Computed values

Formula  Symmetry  Method  Remark  Result
orthorhombic BaCeGe<sub>2</sub>  Cmcm, #63  r2SCAN meta-GGA  doubtful  unit-cell volume 474.1 Å³; number of atoms in the cell 16
rhombohedral MgZn<sub>7</sub>O<sub>8</sub>  R3m, #160  PET-OMAD-S (machine-learned potential)  -  unit-cell volume (hexagonal axes) 566.9 Å³; number of formula units Z 3
tetragonal Rb<sub>2</sub>TiWN<sub>4</sub>  I-4, #82  PBEsol0+SOC  -  unit-cell volume (Z = 2) 288.7 Å³
trigonal Cd<sub>4</sub>S<sub>3</sub>Te  P3m1, #156  GGA-PBEsol  -  unit-cell volume 214.9 Å³; number of formula units Z 1
Pd3Ag4  R-3m  r2SCAN meta-GGA  -  unit-cell volume (hexagonal axes, Z = 3) 338.9 Å³
trigonal Ca<sub>2</sub>SF<sub>2</sub>  P-3m1, #164  GGA-PBEsol  -  unit-cell volume (Z = 1) 84.73 Å³
orthorhombic KBaPS<sub>4</sub>  Pnma, #62  r2SCAN meta-GGA  -  unit-cell volume (Z = 4) 796.3 Å³
trigonal Hf<sub>3</sub>CoNi<sub>2</sub>Si<sub>3</sub>  P3m1, #156  GGA-PBEsol  -  unit-cell volume 143.4 Å³; number of formula units Z 1
Fe4CoPd2Ni  P4/mmm  EAM (force field)  -  unit-cell volume 99.87 Å³; number of formula units Z 1
rhombohedral In<sub>2</sub>Al<sub>2</sub>PAs<sub>3</sub>  R3m, #160  HISS  -  unit-cell volume (hexagonal axes) 588.9 Å³; number of formula units Z 3
orthorhombic BaIrIn<sub>4</sub>  Pmma, #51  HISS  -  unit-cell volume (Z = 2) 301.8 Å³
tetragonal BaSr<sub>2</sub>Ru<sub>3</sub>O<sub>9</sub>  P4/mmm, #123  GGA-PBE  -  unit-cell volume 190.8 Å³; number of formula units Z 1